* WGaBa2O6 (space group R-3m): HSE06 largest sphere-integrated W moment magnitude 0.45 Bohr magnetons
* ZnCr2N (space group P63/mmc): r2SCAN volume 11.6 Å³/atom
* TiCu3Te2S2 (space group Cmm2): r2SCAN sulfur electric field gradient (Vzz) -6.64 ×10²¹ V/m², (Vxx − Vyy)/Vzz at the S site 0.48, magnitude of the S quadrupole coupling constant 11.1 MHz, highest S NQR frequency 5.78 MHz
* AgCsS (space group Cmcm): HSE06 calculated bandgap energy 2.95 eV
* P21/m Nb2Se3(10-1) on Fm-3m LiI(110): r2SCAN+rVV10 (remark: this method failed a lab check: work of separation) work of separation W_sep 0.269 J m-2
* cubic Mg2Si: r2SCAN mean LO phonon frequency ωLO 44 meV
* Zn2Ni3Ti (space group P4/mmm): r2SCAN volume dependence of the magnetic moment, ∂ln m/∂ln V 0.67, bulk modulus 169 GPa
* AuBr(001) on top of monoclinic Ga2O3(100): r2SCAN+rVV10 work of separation W_sep 0.262 J m-2, minimum interfacial distance 3.18 angstrom, interface dipole potential step ΔV -0.284 eV
* In3RhSc3Si2 (space group P-62m): PET-OMAD-S (machine-learned potential) softest optical mode frequency at q = 0 (negative if unstable) 103.8 cm^-1
* BiAc3S3 (space group R3c): HSE06 calculated Eg (direct) 1.14 eV
* AgAuAl2O4 (space group P-6m2), +3% uniaxial strain along [0001]: r2SCAN softest optical mode frequency at q = 0 (negative if unstable) 57.77 cm^-1, mean κ_lat (T = 300 K) 30.03 W m-1 K-1, in-plane (⊥ c) lattice thermal conductivity at 300 K 35.47 W m-1 K-1, c-axis component of the lattice thermal conductivity tensor at 300 K 19.13 W m-1 K-1, κl,avg (300 K, no isotope scattering) 30.23 W m-1 K-1
* YBaKSi2O7 (space group P21/c), H at an interstitial site, in the growth that favours it most: r2SCAN with HSE06 band edges formation energy (EF = Eg/2) 1.58 eV
* BiHSe2O6 (space group Cmc21): r2SCAN Eg (r2SCAN, no SOC) 4.14 eV
* beta-Si3N4, C substitutional on Si neighboring a C substitutional on Si: HSE06 (remark: C_Si–C_Si(-4) may not be converged; shallow levels aren't counted) most negative thermodynamically stable charge state -4 e
* Au4HfSc(110) surface (space group P4/mmm), 7.5 Å film: r2SCAN avg. NN distance rNN 2.849 angstrom, distance between the top and bottom atomic planes of the slab 5.091 angstrom, separation of the closest pair of atoms 2.790 angstrom
* Al4GaP5(100) surface (space group Imm2), top layer Al4GaP5, then Al4GaP5: r2SCAN E_surf 1.02 J m-2
* LiBiO3 (space group R3c): PBEsol (remark: without LO-TO splitting) maximum zone-center phonon frequency (no LO-TO splitting) 613 cm^-1
* LiYW2O8 (space group P2/c): HSE06 lattice thermal conductivity along the most conductive direction at 300 K from the Boltzmann transport equation with HSE06 2.95 W m-1 K-1
* ZnCdMg2S4 (space group I-42m): DD-RSH-CAM with spin-orbit coupling calculated lowest direct band-to-band transition energy minus band gap in DD-RSH-CAM 0.00 eV
* SnPt3La2Ge4 (space group P-4m2): r2SCAN C_abs/V of a small sphere in water (400–700 nm) 14 μm²/μm³, C_abs/V of a small sphere in water (700–1350 nm) 5.8 μm²/μm³
* CuZn2AlTe4 (space group I-42m): HSE06 ΔEf -0.57 eV atom⁻¹
* ZnNiFe4O8 (space group R3m): r2SCAN+U calculated Eg (direct) 1.89 eV; vs observed: Ni0.5Zn0.5Fe2O4 (alloy, Fd-3m): optical gap 1.98 eV (ceramic, direct, sintered at 900 C)
* Cd7Sn2 (space group P-31m): r2SCAN density of electronic states g(E) within roughly 0.2 eV on either side of the Fermi level 0.320 states/eV per atom
* Ga3Cr2V3 (space group Imm2): r2SCAN TC 1820 K, T_MFA 2930 K, Weiss temperature -2750 K, magnon bandwidth 797 meV